[r2SCAN] GeClF (space group Pnma): net magnetic moment = 0.00 μB/formula unit
[MS2] lithium manganese silicate (space group Fmm2): magnetic moment = 0.00 μB/formula unit
[vdW-DF2] Sr2LuFeO6 (space group Fm-3m) (remark: other calculations of this phase find no net moment): magnetic moment per formula unit = 3.0 μB
[r2SCAN] Sr8Pd3In4N5 (space group Immm): net magnetic moment = 0.71 μB/formula unit
[r2SCAN] Hf3CS3 (space group P2_1/m): net magnetic moment = 0.00 μB/formula unit
[r2SCAN] Rb3RhH6 (space group P-3m1): magnetic moment = 0.00 μB per formula unit
[r²SCAN+rVV10] RaAg4Sn2Sb2 (space group I4/mmm): magnetic moment = 0.00 μB per formula unit
[r²SCAN+U] RbCuO (space group Cmcm): total spin moment = 0.00 μB/formula unit
[HISS] FePt6Pd (space group Pmm2) (remark: another spin order may be lower): net moment m per formula unit = 6.67 μB
[r2SCAN] K2CuAlF6 (space group Fm-3m): total magnetic moment = 0.00 μB/formula unit
[r²SCAN+U] TiGe2O6 (space group P4_2/mnm): total magnetic moment = 0.00 μB per formula unit
[PBEsol] Rh3Ni2 (space group R-3m) (remark: another spin order may be lower): total magnetic moment per formula unit = 1.36 μB